With LAK, we obtain for CaScCu2Si2 in P-3m1 (on the lattice of CaScCu2Ga2) a mean density of states in a window of roughly ±0.2 eV centred on EF of 0.300 states/eV per atom.